Crystal	Symmetry	System	Method	Remark	Result
V2O2IBr	Pmm2	-	HSE	-	highest V on-site moment magnitude within atom-centered spheres 1.54 Bohr magnetons
IrMgP	P2₁/c, monoclinic	-	r²SCAN	-	CIELAB lightness L* 72; redness (a*) 2; CIE b* 1; metric chroma C*_ab 2
GaSnZr₄	P4/mcc, tetragonal	-	r²SCAN	-	free-carrier plasma energy without interband screening 3.59 eV; minimum unscreened plasma energy over polarizations 3.04 eV; lowest-energy plasmon 15.85 eV; solar absorptance of an opaque sample 46 %; T_lum (film thickness 10 nm) 26 %; spectral extent of optical hyperbolicity 0.00 eV
C₄H₁₂N₁₄O₂	P2₁/c, monoclinic	-	r2SCAN+rVV10 shifted to the HSE06 gap	-	long-wavelength refractive index 1.75; electronic dielectric constant 3.07; refractive index at 589 nm 1.79; double refraction at long wavelengths 0.333; double refraction for 589 nm light 0.357; Abbe number V_d 24
MnNa₃Se₆Ti₂	P1̄, triclinic	-	r²SCAN	-	saturation magnetization 0.27 T
La₄SeSiTe₂	P2/m, monoclinic	-	r2SCAN+rVV10	-	stiffness coefficient c11 104 GPa; stiffness coefficient c12 32.0 GPa; stiffness coefficient c13 48.5 GPa; stiffness coefficient c22 107 GPa; stiffness coefficient c23 49.3 GPa; stiffness coefficient c33 92.4 GPa
PtSe₃TaTe	Cm, monoclinic	-	r2SCAN+D3(BJ)	doubtful: the average over energy may be far from the value at the Fermi level itself, and can even change the other way	electronic DOS in a window of about ±0.2 eV centered on the Fermi energy 0.551 states/eV per atom
Ba2LaFe2O7	I4/mmm	-	r2SCAN+U	-	ΔE_f -2.60 eV/atom
F₄InTi	C2/c, monoclinic	-	r2SCAN+U	-	Pugh ratio (K/G) 1.58; longitudinal sound velocity 3.69 km s⁻¹; transverse elastic wave velocity v_t 2.16 km s⁻¹; average speed of sound 2.40 km s⁻¹; Θ_D 288 K; lower limit of lattice thermal conductivity 0.73 W/(m K)
F₄FeMg	C2/c, monoclinic	(001) slab, 7.1 Å thick	BEEF-vdW	doubtful: it includes the strain energy of another functional's geometry	E_surf 0.49 J/m2
BaMgO₂	Pnma, orthorhombic	-	rigid-ion Morse (force field)	-	compression modulus 80 GPa
La4PTeS2	P2/m	-	r2SCAN+rVV10	-	distance between the nearest lanthanum and sulfur atoms 2.89 Å; distance between the nearest lanthanum and phosphorus atoms 3.00 Å; distance between the nearest lanthanum and tellurium atoms 3.17 Å